First-principles data

Cu₂HgGe₀.₇₃₃Sn₀.₂₆₇S₄ in I-42m, randomly substituted solid solution by r2SCAN => mean nearest neighbour distances (Ge–S) 2.26 Å, mean nearest neighbour distances (Sn–S) 2.43 Å
SrNb₀.₂₅Ge₀.₇₅O₃ in Pm-3m, randomly substituted solid solution by r2SCAN => mean nearest neighbour distances (Nb–O) 1.98 Å, mean nearest neighbour distances (Ge–O) 1.96 Å